Simulation summary

| compound | symmetry | theory | result |
|---|---|---|---|
| Ba7BiS5 | Cmcm | r²SCAN+rVV10 | S 3p electron count per atom (filled states) 5.5; S 3p-band center vs. E_F (occupied states) -3.51 eV |
| AcSbS3 | P21/m | r²SCAN+rVV10 | S 3p electron count per atom (filled states) 4.6; occupied S 3p band center relative to the valence band maximum -1.95 eV |